Calculations on the NbP(101) [I41md]/YCuO2(10-10) [P63/mmc] interface with r²SCAN+rVV10 yield a shortest interatomic distance across the interface of 1.74 Å and a dipole potential step across the interface of 0.896 eV.

With r²SCAN+rVV10, we obtain for R-3m PtCoO2(0001) on Pnma Sr3SiO(010) a shortest interatomic distance across the interface of 2.02 Å and a dipole potential step across the interface of 2.98 eV.

With r²SCAN+rVV10, we obtain for the Ra(100) [Im-3m]/La2O3(01-11) [P-3m1] interface a shortest interatomic distance across the interface of 2.63 Å and a dipole potential step across the interface of 0.68 eV.

Calculations on the Ti3Al(0001) [P63/mmc]/HfS2(0001) [P-3m1] interface with r²SCAN+rVV10 yield a shortest interatomic distance across the interface of 2.34 Å and a dipole potential step across the interface of -0.712 eV.

With r²SCAN+rVV10, we obtain for P4/mmm TiAlN2(001) [rock salt (100)] on Pnma SrTa2O6(100) a shortest interatomic distance across the interface of 1.83 Å and a dipole potential step across the interface of -0.25 eV.

With r²SCAN+rVV10, we obtain for P-6m2 WN(10-10) on F-43m GaN(100) a shortest interatomic distance across the interface of 1.77 Å and a dipole potential step across the interface of -2.47 eV.

Calculations on the SiO2(101) [I-42d]/MoSe2(0001) [P63/mmc] interface with r²SCAN+rVV10 yield a shortest interatomic distance across the interface of 2.38 Å.

With r²SCAN+rVV10, we obtain for the CuAu3(100) [Pm-3m]/TbNiSb(100) [F-43m] interface a shortest interatomic distance across the interface of 2.41 Å and a dipole potential step across the interface of 1.23 eV.

With r²SCAN+rVV10, we obtain for the ScAs(100) [Fm-3m]/CaNb2O6(100) [Pbcn] interface a shortest interatomic distance across the interface of 2.34 Å and a dipole potential step across the interface of 3.19 eV.

With r²SCAN+rVV10, we obtain for Fm-3m TiN(100) on F-43m ZnS(110) a shortest interatomic distance across the interface of 2.64 Å and a dipole potential step across the interface of -1.19 eV.

Calculations on Cmmm Ta5B6(010) on Pm-3m Pd3Sn(100) with r²SCAN+rVV10 yield a shortest interatomic distance across the interface of 1.97 Å.

Calculations on the SiO2(01-11) [P3221]/HfO2(110) [Fm-3m] interface, coincidence cell 2 with r²SCAN+rVV10 yield a shortest interatomic distance across the interface of 1.61 Å.